Computed values

Calculations on HfTaC₂ [R3̄m] with PET-MAD-S 1.6 (machine-learned potential) yield a cell volume V (hexagonal axes, Z = 3) of 140.6 Å³ and a volume per atom of 11.72 Å³.
With PBEsol, we obtain for In5As3O3 [Pmm2] a unit cell volume of 278.3 Å³ and a number of formula units Z of 1.
Calculations on La4Au3Pb [Pmm2] with r²SCAN yield a conventional cell volume of 235.1 Å³, a number of formula units Z of 1 and a volume per atom of 29.39 Å³.
With r²SCAN, we obtain for Hf₃ZrSi₂Te₂ [P3m1] a unit cell volume of 173.6 Å³ and a number of formula units Z of 1.
Calculations on Cs₃Ga₈Bi [I4̄m2] with r²SCAN yield a cell volume (24 atoms) of 708.2 Å³.
Calculations on Cs₂KRbAg₂Sb₂ [Pm] with LDA yield a volume of the unit cell (8 atoms) of 279.1 Å³.
Calculations on Mg₂Zn₂SSeTe₂ [P4̄] with MACE-MPA-0+D3(BJ) (machine-learned potential) yield a volume of the unit cell (16 atoms) of 422.1 Å³ and a volume per atom of 26.38 Å³.
Calculations on Rb₄Fe₃F₁₃ [P2/m] with r2SCAN+U yield a unit cell volume (20 atoms) of 327.2 Å³.
With MACE-MPA-0 (machine-learned potential), we obtain for FeCoNi₆ [Fm3̄m] a cell volume V (32 atoms) of 353.7 Å³.
Calculations on TlIn [R3̄m] with PBE yield a volume of the conventional unit cell (hexagonal axes) of 175.1 Å³ and a number of atoms in the cell of 6.
Calculations on Ag6Re2O8TeSe [P21] with r²SCAN yield a conventional cell volume of 724.0 Å³ and a number of formula units Z of 2.
Calculations on Hf₂GeSiO₈ [P2/m] with MACE-MPA-0 (machine-learned potential) yield a conventional cell volume of 128.4 Å³, a number of atoms in the cell of 12 and a volume per atom of 10.70 Å³.
With r2SCAN+U, we obtain for MnReBr₆ [P3̄1m] a volume of the unit cell (Z = 1) of 256.1 Å³.
With PBE, we obtain for ScOsSi [P6̄2m] a conventional cell volume (Z = 3) of 139.4 Å³ and a volume per atom of 15.49 Å³.
With r²SCAN, we obtain for LaMg₁₁Zn [C2/m] a conventional cell volume of 601.9 Å³ and a number of atoms in the cell of 26.
With r²SCAN, we obtain for Hf₅Zr₄ [P6₃/mcm] a cell volume (Z = 2) of 405.0 Å³.
With r2SCAN+rVV10, we obtain for BaSbBr [P21/m] a unit cell volume of 202.8 Å³, a number of formula units Z of 2 and a volume per atom of 33.80 Å³.
With r²SCAN, we obtain for MgAgZn₂ [I4̄m2] a cell volume V (Z = 2) of 128.4 Å³.
With r2SCAN+rVV10, we obtain for Be₂Si₂Bi₃P [C2] a unit cell volume of 382.4 Å³, a number of atoms in the cell of 16 and a volume per atom of 23.90 Å³.
Calculations on Li2GeSe3 [Imm2] with LDA yield a unit-cell volume (Z = 2) of 268.0 Å³.
Calculations on Pt3Sn2SeS9 [Cm] with MACE-MPA-0+D3(BJ) (machine-learned potential) yield a unit cell volume (30 atoms) of 611.5 Å³.
With PET-OMAD-S+D3(BJ) (machine-learned potential), we obtain for Mg₄I₇Br [P3m1] a cell volume V of 363.6 Å³, a number of formula units Z of 1 and a volume per atom of 30.30 Å³.
With rev-vdW-DF2, we obtain for SbB₇N₈ [Cmm2] a unit-cell volume (32 atoms) of 295.2 Å³ and a volume per atom of 9.226 Å³.
Calculations on MgSb₂ [Pna2₁] with r²SCAN yield a volume of the unit cell of 433.2 Å³, a number of formula units Z of 4 and a volume per atom of 36.10 Å³.
With PET-OMat-S (machine-learned potential), we obtain for WMoN₂ [Pnnm] a cell volume V of 80.89 Å³ and a number of formula units Z of 2.
Calculations on AlSbO₃ [P3̄1m] with PBE yield a unit-cell volume of 194.4 Å³ and a number of formula units Z of 2.
Calculations on La₂MnPdSi₂ [P2₁/c] with PBE yield a conventional cell volume of 516.0 Å³, a number of atoms in the cell of 24 and a volume per atom of 21.50 Å³.
With r²SCAN, we obtain for Rb₂TiSi₆O₁₅ [Cc] a cell volume V of 1369 Å³ and a number of formula units Z of 4.
Calculations on CdMnO3 [R-3] with r2SCAN+rVV10 yield a unit cell volume (hexagonal axes) of 332.7 Å³, a number of atoms in the cell of 30 and a volume per atom of 11.09 Å³.
Calculations on Ru₄C [R3̄m] with r²SCAN yield a unit-cell volume (hexagonal axes) of 181.1 Å³ and a number of atoms in the cell of 15.
With GFN1-xTB (tight binding), we obtain for Al₃P₂As [P3m1] a conventional cell volume (6 atoms) of 128.7 Å³.
With r2SCAN+rVV10, we obtain for Cd₁₃Br₂₄ [P3̄] a cell volume V of 1014 Å³, a number of formula units Z of 1 and a volume per atom of 27.41 Å³.